Computed values

1. amorphous Ti0.6P0.4O2.2 on GaN: dielectric-dependent PBE0 (remark: a learned potential made the glass) calculated insulator gap 5.92 eV
2. ScHfSnC (P-3m1): r²SCAN formation energy -0.82 eV/atom
3. BaGe2O5 (barium digermanate) (Cmce), N_O, frac. coords [0, 0.17, 0.4], Wyckoff symbol 8f: HSE06 transition level above valence band (0/-1) 1.64 eV, transition level below conduction band (0/-1) 2.26 eV
4. Co11AuGa24 (I4/mmm): r²SCAN shear modulus 61 GPa, Young's modulus 158 GPa